DFT results

We ran DFT-LDA on Cs2ScAlTe4 (C2) and found that its cell volume V is 612.7 Å³, its number of atoms in the cell is 16 and its volume per atom is 38.29 Å³. When ScMnH<sub>4</sub> (P4/mmm, No. 123) is calculated with r2SCAN meta-GGA, the cell volume V is 48.96 Å³, the number of atoms in the cell is 6 and the volume per atom is 8.160 Å³.